Simulation summary

hcp Ag | GFN1-xTB (tight binding) | unit cell volume: 37.86 Å³ | number of atoms in the cell: 2
NaCsH2O2 (Pm) | GGA-PBEsol | unit cell volume: 107.8 Å³ | number of formula units Z: 1
Mg2Zn2SeTe3 (Cm) | MACE-MPA-0 (machine-learned potential) | unit cell volume: 485.7 Å³ | number of formula units Z: 2 | volume per atom: 30.36 Å³
CSi4 (R-3m) | GFN1-xTB (tight binding) | unit cell volume (hexagonal axes, 30 atoms): 524.1 Å³
SrAg15ZnGa8Al7Se32 (P-4) | HSEsol | unit cell volume: 1564 Å³ | number of atoms in the cell: 64
xenotime TmPO4 | r2SCAN+rVV10 | unit cell volume (24 atoms): 272.6 Å³
Pd2YGe2 (P4/nmm) | r²SCAN | unit cell volume: 183.3 Å³ | number of atoms in the cell: 10
ordered Mg0.5Cd0.5Te (Cm) | PET-OMAD-S (machine-learned potential) | unit cell volume (16 atoms): 540.8 Å³